First-principles data

DFT-r2SCAN gives YCo5P3 (space group Cmcm) a g(E$_F$) of 0.38 per eV per atom.

DFT-r2SCAN gives LiPd2Au5 (space group I4/mmm) a g(E$_F$) of 0.28 per eV per atom.

DFT-r2SCAN predicts that AlGaAuCa (space group #12) has a g(E$_F$) of 0.27 per eV per atom.

DFT-r2SCAN predicts that ZrHfSbP (space group #186) has a g(E$_F$) of 0.23 per eV per atom.

DFT-r2SCAN gives NiLaSi (space group #198) a g(E$_F$) of 0.88 per eV per atom.

DFT-r2SCAN predicts that Mg2Pt3Al5 (space group Cmc21) has a g(E$_F$) of 0.30 per eV per atom.

DFT-r2SCAN gives Zr2V3Co (space group R-3m) a g(E$_F$) of 0.60 per eV per atom.

DFT-r2SCAN predicts that Al$_5$Cu$_5$Sr$_2$ (space group #38) has a g(E$_F$) of 0.33 per eV per atom.

DFT-r2SCAN predicts that Zr$_3$Sc$_7$ (space group #12) has a g(E$_F$) of 1.16 per eV per atom.

DFT-r2SCAN gives Bi$_3$Rh$_2$La (space group #26) a g(E$_F$) of 0.63 per eV per atom.

DFT-r2SCAN predicts that LuTi2Ga4 (space group I4/mmm) has a g(E$_F$) of 0.49 per eV per atom.

DFT-r2SCAN predicts that Mn$_8$Mo$_3$Si$_8$ (space group #62) has a g(E$_F$) of 0.36 per eV per atom.

DFT-r2SCAN predicts that Zr$_3$HfSb$_4$ (space group #156) has a g(E$_F$) of 0.40 per eV per atom.

DFT-r2SCAN predicts that Co$_2$Mg$_2$Si (space group #127) has a g(E$_F$) of 0.73 per eV per atom.

DFT-r2SCAN gives ZnRh$_6$Mg$_5$ (space group #71) a g(E$_F$) of 0.48 per eV per atom.

r2SCAN+U gives Cr$_7$NiO$_{12}$ (space group #161) a g(E$_F$) of 0.26 per eV per atom.

DFT-r2SCAN gives PdRh$_5$ (space group #65) a g(E$_F$) of 1.45 per eV per atom.

DFT-r2SCAN predicts that Ga$_3$Ag$_5$Ba$_2$ (space group #115) has a g(E$_F$) of 0.39 per eV per atom.

DFT-r2SCAN gives MnTiGe (space group #62) a g(E$_F$) of 0.22 per eV per atom.

DFT-r2SCAN predicts that Sc8Au2C3N3 (space group P-3m1) has a g(E$_F$) of 0.46 per eV per atom.

DFT-r2SCAN gives Ni$_3$Sc$_5$Y$_2$ (space group #36) a g(E$_F$) of 0.96 per eV per atom.

r2SCAN+rVV10 predicts that PtLa$_2$Te (space group #166) has a g(E$_F$) of 0.41 per eV per atom.

DFT-r2SCAN gives Cr$_5$ZrP$_3$ (space group #11) a g(E$_F$) of 0.42 per eV per atom.

r2SCAN+rVV10 gives La$_4$Sb$_2$AsSe (space group #10) a g(E$_F$) of 0.28 per eV per atom.

DFT-r2SCAN gives SnAu$_5$ (space group #65) a g(E$_F$) of 0.29 per eV per atom.

DFT-r2SCAN gives AuCu$_2$Pd (space group #139) a g(E$_F$) of 0.25 per eV per atom.

DFT-r2SCAN predicts that ScAu2Zn2Ga (space group P-3m1) has a g(E$_F$) of 0.34 per eV per atom.

DFT-r2SCAN gives In$_3$TlY$_4$ (space group #123) a g(E$_F$) of 0.54 per eV per atom.

DFT-r2SCAN predicts that MnCr$_2$GeN (space group #25) has a g(E$_F$) of 0.42 per eV per atom.

DFT-r2SCAN predicts that Pt$_5$NaGe$_2$ (space group #71) has a g(E$_F$) of 0.32 per eV per atom.

DFT-r2SCAN predicts that Ga$_2$ZnAg$_6$ (space group #12) has a g(E$_F$) of 0.24 per eV per atom.

DFT-r2SCAN predicts that Zn$_7$AuSr$_2$ (space group #115) has a g(E$_F$) of 0.51 per eV per atom.